Simulation summary

Task: estimate the r²SCAN+rVV10 result for Ba3Si (Pnma, No. 62).
Answer: Ba 5d PDOS at E_F (states/eV/Ba atom) 0.42 and Si 3p PDOS at E_F (states/eV/Si atom) 0.089

Task: estimate the r2SCAN result for CaGa3(BO3)4 (R32, No. 155).
Answer: Ca 3d PDOS at E_F (states/eV/Ca atom) 0.036, Ga 4s PDOS at E_F (states/eV/Ga atom) 0.003, Ga 4p PDOS at E_F (states/eV/Ga atom) 0.006, B 2p PDOS at E_F (states/eV/B atom) 0.009 and O 2p PDOS at E_F (states/eV/O atom) 0.33

Q: What does r2SCAN give for LaAl3Ge2 (P63/mmc)?
A: The La 5d PDOS at E_F (states/eV/La atom) is 0.40, the La 4f PDOS at E_F (states/eV/La atom) is 0.18, the Al 3p PDOS at E_F (states/eV/Al atom) is 0.28, the Ge 4s PDOS at E_F (states/eV/Ge atom) is 0.087 and the Ge 4p PDOS at E_F (states/eV/Ge atom) is 0.17.

Q: What does r2SCAN give for CaIr12B6 (R-3m, No. 166)?
A: The Ca 3d PDOS at E_F (states/eV/Ca atom) is 0.17, the Ir 5d PDOS at E_F (states/eV/Ir atom) is 0.91 and the B 2p PDOS at E_F (states/eV/B atom) is 0.10.

Task: estimate the r2SCAN result for Zr3CuS (Cmcm, No. 63).
Answer: Zr 4d PDOS at E_F (states/eV/Zr atom) 1.30, Cu 3d PDOS at E_F (states/eV/Cu atom) 0.26 and S 3p PDOS at E_F (states/eV/S atom) 0.054

Task: estimate the r2SCAN result for Y10PdAl3 (P6_3/mmc, No. 194).
Answer: Y 4d PDOS at E_F (states/eV/Y atom) 0.83, Pd 4d PDOS at E_F (states/eV/Pd atom) 0.11 and Al 3p PDOS at E_F (states/eV/Al atom) 0.36

Q: What does r2SCAN give for Hf2MnZn6 (P-3m1, No. 164)?
A: The Hf 5d PDOS at E_F (states/eV/Hf atom) is 1.33, the Mn 3d PDOS at E_F (states/eV/Mn atom) is 0.60 and the Zn 3d PDOS at E_F (states/eV/Zn atom) is 0.016.

Task: estimate the r2SCAN result for BaIr2Ga2B (P4/mmm, No. 123).
Answer: Ba 5d PDOS at E_F (states/eV/Ba atom) 0.32, Ir 5d PDOS at E_F (states/eV/Ir atom) 0.55, Ga 4s PDOS at E_F (states/eV/Ga atom) 0.098, Ga 4p PDOS at E_F (states/eV/Ga atom) 0.25 and B 2p PDOS at E_F (states/eV/B atom) 0.16